When Mg2Ir5BeB2 (space group P4/mbm, No. 127) is calculated with DFT-r2SCAN, the share of sunlight that a flat surface absorbs is 40 %, the plasmonic quality −ε1/ε2 at 633 nm is 0.11, the reflectance at 633 nm is 48 %, the transmittance of daylight through a film 10 nm thick is 39 %, the contrast of the reflectance between polarisations at 633 nm is 5 points and the ratio of the second-greatest to the greatest of the three principal plasma energies is 0.52. When HfSeI (space group P42/mmc, No. 131) is calculated with r2SCAN+rVV10, the share of sunlight that a flat surface absorbs is 65 %, the plasmonic quality −ε1/ε2 at 633 nm is 0.00 and the reflectance at 633 nm is 26 %. We ran DFT-r2SCAN on PdTe2 (space group P-3m1) and found that its share of sunlight that a flat surface absorbs is 26 %, its plasmonic quality −ε1/ε2 at 250 nm is 0.00, its reflectance at 250 nm is 26 %, its transmittance of daylight through a film 10 nm thick is 22 % and its contrast of the reflectance between polarisations at 250 nm is 19 points. We ran DFT-r2SCAN on CaPdIn2 (space group Cmcm, No. 63) and found that its share of sunlight that a flat surface absorbs is 39 %, its plasmonic quality −ε1/ε2 at 350 nm is 0.55, its reflectance at 350 nm is 56 %, its transmittance of daylight through a film 10 nm thick is 28 %, its contrast of the reflectance between polarisations at 350 nm is 11 points and its ratio of the second-greatest to the greatest of the three principal plasma energies is 0.87. When LuOs2Ge2 (space group I4/mmm, No. 139) is calculated with DFT-r2SCAN, the share of sunlight that a flat surface absorbs is 50 %, the plasmonic quality −ε1/ε2 at 633 nm is 0.00, the reflectance at 633 nm is 37 %, the transmittance of daylight through a film 10 nm thick is 42 %, the contrast of the reflectance between polarisations at 633 nm is 7 points and the ratio of the second-greatest to the greatest of the three principal plasma energies is 0.78. We ran r2SCAN+rVV10 on Lu6SbTe5 (space group P-3m1, No. 164) and found that its share of sunlight that a flat surface absorbs is 47 %, its plasmonic quality −ε1/ε2 at 633 nm is 0.06, its reflectance at 633 nm is 33 %, its transmittance of daylight through a film 10 nm thick is 60 %, its contrast of the reflectance between polarisations at 633 nm is 1 points and its ratio of the second-greatest to the greatest of the three principal plasma energies is 1. When Sc2Ni12P7 (space group P-6, No. 174) is calculated with DFT-r2SCAN, the share of sunlight that a flat surface absorbs is 46 %, the plasmonic quality −ε1/ε2 at 633 nm is 0.00, the reflectance at 633 nm is 48 %, the transmittance of daylight through a film 10 nm thick is 31 %, the contrast of the reflectance between polarisations at 633 nm is 8 points and the ratio of the second-greatest to the greatest of the three principal plasma energies is 0.45. When Ta3Ru2Pt (space group Pmma) is calculated with DFT-r2SCAN, the share of sunlight that a flat surface absorbs is 41 %, the plasmonic quality −ε1/ε2 at 250 nm is 0.19, the reflectance at 250 nm is 53 %, the transmittance of daylight through a film 10 nm thick is 17 % and the contrast of the reflectance between polarisations at 250 nm is 3 points. When Nb2In7C (space group R-3m) is calculated with DFT-r2SCAN, the share of sunlight that a flat surface absorbs is 21 %, the plasmonic quality −ε1/ε2 at 633 nm is 1.22, the reflectance at 633 nm is 80 %, the transmittance of daylight through a film 10 nm thick is 17 %, the contrast of the reflectance between polarisations at 633 nm is 4 points and the mean ε2 of the transitions between bands from 800 to 2500 nm is 82.7. We ran DFT-r2SCAN on ScRhGe2 (space group Pbam, No. 55) (wavelength: 800, thickness: 10) and found that its share of sunlight that a flat surface absorbs is 47 %, its transmittance of daylight through a film 10 nm thick is 24 %, its width of the hyperbolic range of photon energy is 0.00 eV and its contrast of the reflectance between polarisations at 800 nm is 4 points. We ran DFT-r2SCAN on Mg5Pd (space group P4/mmm, No. 123) and found that its share of sunlight that a flat surface absorbs is 12 %, its plasmonic quality −ε1/ε2 at 532 nm is 3.10, its reflectance at 532 nm is 87 % and its transmittance of daylight through a film 10 nm thick is 31 %. When Zr2PbC (space group P63/mmc) is calculated with DFT-r2SCAN, the share of sunlight that a flat surface absorbs is 45 %, the plasmonic quality −ε1/ε2 at 450 nm is 0.00, the reflectance at 450 nm is 47 % and the contrast of the reflectance between polarisations at 450 nm is 6 points. When BaNi2P2 (space group I4/mmm) is calculated with r2SCAN+rVV10, the share of sunlight that a flat surface absorbs is 46 %, the plasmonic quality −ε1/ε2 at 633 nm is 0.15, the reflectance at 633 nm is 39 %, the transmittance of daylight through a film 10 nm thick is 53 %, the contrast of the reflectance between polarisations at 633 nm is 16 points and the ratio of the second-greatest to the greatest of the three principal plasma energies is 1. When Pb2SbTe (space group P4/nmm, No. 129) is calculated with DFT-r2SCAN, the share of sunlight that a flat surface absorbs is 32 %, the plasmonic quality −ε1/ε2 at 300 nm is 1.98, the reflectance at 300 nm is 73 %, the transmittance of daylight through a film 10 nm thick is 11 % and the contrast of the reflectance between polarisations at 300 nm is 0 points. We ran DFT-r2SCAN on RhSi (space group Pm-3m) and found that its share of sunlight that a flat surface absorbs is 38 %, its plasmonic quality −ε1/ε2 at 800 nm is 0.81, its reflectance at 800 nm is 68 %, its transmittance of daylight through a film 10 nm thick is 41 % and its contrast of the reflectance between polarisations at 800 nm is 0 points. We ran DFT-r2SCAN on BaGe (space group Cmcm, No. 63) and found that its share of sunlight that a flat surface absorbs is 60 %, its plasmonic quality −ε1/ε2 at 633 nm is 0.00, its reflectance at 633 nm is 40 %, its transmittance of daylight through a film 10 nm thick is 33 %, its contrast of the reflectance between polarisations at 633 nm is 9 points and its ratio of the second-greatest to the greatest of the three principal plasma energies is 0.69. We ran DFT-r2SCAN on YMgNi (space group Cmcm) and found that its share of sunlight that a flat surface absorbs is 35 %, its plasmonic quality −ε1/ε2 at 633 nm is 0.50, its reflectance at 633 nm is 65 %, its transmittance of daylight through a film 10 nm thick is 25 %, its contrast of the reflectance between polarisations at 633 nm is 2 points and its mean ε2 of the transitions between bands from 800 to 2500 nm is 35.5. When Sr2Mg2Rh (space group P21/m, No. 11) is calculated with DFT-r2SCAN, the share of sunlight that a flat surface absorbs is 35 %, the plasmonic quality −ε1/ε2 at 633 nm is 0.69, the reflectance at 633 nm is 58 %, the transmittance of daylight through a film 10 nm thick is 44 %, the contrast of the reflectance between polarisations at 633 nm is 19 points and the mean ε2 of the transitions between bands from 800 to 2500 nm is 32.5. We ran DFT-r2SCAN on CaZn4Ga2Ge2 (space group P4/mmm, No. 123) and found that its share of sunlight that a flat surface absorbs is 28 %, its plasmonic quality −ε1/ε2 at 633 nm is 0.42, its reflectance at 633 nm is 66 % and its transmittance of daylight through a film 10 nm thick is 14 %. We ran DFT-r2SCAN on LiRuO2 (space group Pnnm, No. 58) and found that its share of sunlight that a flat surface absorbs is 52 % and its transmittance of daylight through a film 200 nm thick is 0.0 %. When ScCo2Al (space group Fm-3m, No. 225) is calculated with DFT-r2SCAN, the share of sunlight that a flat surface absorbs is 48 %, the plasmonic quality −ε1/ε2 at 633 nm is 0.00, the reflectance at 633 nm is 51 %, the transmittance of daylight through a film 10 nm thick is 25 %, the contrast of the reflectance between polarisations at 633 nm is 0 points and the ratio of the second-greatest to the greatest of the three principal plasma energies is 1. When PdPo3Te2 (space group P-3m1) is calculated with DFT-r2SCAN, the share of sunlight that a flat surface absorbs is 19 %, the plasmonic quality −ε1/ε2 at 532 nm is 1.50, the reflectance at 532 nm is 78 % and the transmittance of daylight through a film 10 nm thick is 22 %. We ran DFT-r2SCAN on Li5Pt3Sb4 (space group P-43m, No. 215) and found that its share of sunlight that a flat surface absorbs is 31 %, its plasmonic quality −ε1/ε2 at 633 nm is 2.30, its reflectance at 633 nm is 80 % and its transmittance of daylight through a film 10 nm thick is 62 %. We ran r2SCAN+rVV10 on K2BaCu3As3 (space group R-3c, No. 167) and found that its share of sunlight that a flat surface absorbs is 58 %, its plasmonic quality −ε1/ε2 at 633 nm is 0.00, its reflectance at 633 nm is 33 %, its transmittance of daylight through a film 10 nm thick is 67 %, its contrast of the reflectance between polarisations at 633 nm is 13 points and its ratio of the second-greatest to the greatest of the three principal plasma energies is 1. We ran DFT-r2SCAN on beta-ZrSb2 and found that its share of sunlight that a flat surface absorbs is 47 %, its plasmonic quality −ε1/ε2 at 633 nm is 0.00, its reflectance at 633 nm is 51 %, its transmittance of daylight through a film 10 nm thick is 17 %, its contrast of the reflectance between polarisations at 633 nm is 7 points and its ratio of the second-greatest to the greatest of the three principal plasma energies is 0.91. We ran DFT-r2SCAN on LiTiPd2 (space group P4/mmm) and found that its share of sunlight that a flat surface absorbs is 44 %, its plasmonic quality −ε1/ε2 at 350 nm is 0.00, its reflectance at 350 nm is 46 %, its transmittance of daylight through a film 10 nm thick is 29 %, its contrast of the reflectance between polarisations at 350 nm is 7 points and its ratio of the second-greatest to the greatest of the three principal plasma energies is 1. When HfWSi (space group F-43m, No. 216) is calculated with DFT-r2SCAN, the share of sunlight that a flat surface absorbs is 32 %, the plasmonic quality −ε1/ε2 at 633 nm is 0.91 and the reflectance at 633 nm is 74 %. We ran DFT-r2SCAN on Pd5Cd4Si (space group P4/mmm, No. 123) and found that its share of sunlight that a flat surface absorbs is 32 %, its plasmonic quality −ε1/ε2 at 633 nm is 1.00, its reflectance at 633 nm is 68 %, its transmittance of daylight through a film 10 nm thick is 41 %, its contrast of the reflectance between polarisations at 633 nm is 14 points and its mean ε2 of the transitions between bands from 800 to 2500 nm is 37.7. When Ba2Ca2Hg (space group I4/mmm, No. 139) is calculated with DFT-r2SCAN, the share of sunlight that a flat surface absorbs is 35 %, the plasmonic quality −ε1/ε2 at 555 nm is 0.86, the reflectance at 555 nm is 55 %, the transmittance of daylight through a film 10 nm thick is 55 %, the contrast of the reflectance between polarisations at 555 nm is 12 points and the ratio of the second-greatest to the greatest of the three principal plasma energies is 1. We ran DFT-r2SCAN on SrCu2Si2 (space group I4/mmm, No. 139) and found that its share of sunlight that a flat surface absorbs is 44 %, its plasmonic quality −ε1/ε2 at 800 nm is 0.72, its reflectance at 800 nm is 59 %, its transmittance of daylight through a film 10 nm thick is 43 % and its contrast of the reflectance between polarisations at 800 nm is 25 points. We ran DFT-r2SCAN on MgIrBi (space group F-43m, No. 216) and found that its share of sunlight that a flat surface absorbs is 41 %, its plasmonic quality −ε1/ε2 at 633 nm is 0.22, its reflectance at 633 nm is 54 %, its transmittance of daylight through a film 10 nm thick is 32 %, its contrast of the reflectance between polarisations at 633 nm is 0 points and its ratio of the second-greatest to the greatest of the three principal plasma energies is 1. When BiSbTe (space group P4/nmm, No. 129) is calculated with r2SCAN+rVV10, the share of sunlight that a flat surface absorbs is 34 %, the plasmonic quality −ε1/ε2 at 250 nm is 1.10 and the ratio of the second-greatest to the greatest of the three principal plasma energies is 1.